- BS in Fmm2: HSE06+D3 unit cell volume (Z = 8) 222.7 Å³
- CsBa2PCl2 in P63/mmc: r²SCAN+rVV10 volume of the conventional unit cell 439.8 Å³, number of formula units Z 2, volume per atom 36.65 Å³
- ordered Hf0.4Zr0.6N in R-3m, rhombohedral: PET-OMAD-S (machine-learned potential) volume of the unit cell (hexagonal axes, 30 atoms) 348.4 Å³
- In1 Ni6 Y2 in I4_1/amd, tetragonal: r²SCAN cell volume V (Z = 4) 524.5 Å³
- Ba2 K1 S4 Sb1 in Cm, monoclinic: r²SCAN+rVV10 unit-cell volume 498.2 Å³, number of atoms in the cell 16, volume per atom 31.14 Å³
- Al1 In1 O6 Te1 in R3, rhombohedral: HSE06 cell volume V (hexagonal axes) 319.7 Å³, number of formula units Z 3
- Mg1 P1 Tl1 in P4/nmm, tetragonal: LDA (remark: doubtful: it relaxed to a cell whose proportions differ from the given one's by over 8%) cell volume V 131.1 Å³, number of formula units Z 2, volume per atom 21.85 Å³
- KSrI3 in P4/mbm: PET-OMAD-S (machine-learned potential) cell volume V (Z = 2) 465.7 Å³, volume per atom 46.57 Å³
- Sr2Au3Ga8 in I4/mmm: r²SCAN+rVV10 unit cell volume 527.3 Å³, number of formula units Z 2
- PbSn in P-6m2: r²SCAN cell volume (Z = 2) 154.3 Å³, volume per atom 38.57 Å³
- HgTe in F-43m: TM volume of the unit cell (Z = 4) 278.2 Å³, volume per atom 34.77 Å³
- B2 MnAu in Pm-3m: PBE unit cell volume (Z = 1) 32.72 Å³
- S3 Se1 Ta1 W1 in Pm, monoclinic: rVV10 conventional cell volume 119.6 Å³, number of atoms in the cell 6
- phosphorus(III) bromide in R-3, rhombohedral: r²SCAN+D4 cell volume (hexagonal axes, 24 atoms) 817.2 Å³, volume per atom 34.05 Å³
- Ag2 Ba1 S4 Si1 in I222, orthorhombic: r²SCAN+rVV10 unit cell volume (16 atoms) 362.4 Å³
- tantalum(V) oxide in Pbam, orthorhombic: PET-OMat-S (machine-learned potential) cell volume V (Z = 2) 253.8 Å³